With AM05, we obtain for cubic InN a volume of the conventional unit cell (8 atoms) of 124.3 Å³ and a volume per atom of 15.54 Å³.

With PET-MAD-S 1.6 (machine-learned potential), we obtain for BeZnSe<sub>2</sub> (space group I-42d) a unit cell volume (Z = 4) of 315.7 Å³.

With r2SCAN+U, we obtain for HgNiCoF<sub>6</sub> (space group P-31c) a unit cell volume of 236.2 Å³ and a number of formula units Z of 2.

With r2SCAN+U, we obtain for Fe<sub>2</sub>TiO<sub>5</sub> (space group Pc) a conventional cell volume of 331.8 Å³ and a number of atoms in the cell of 32.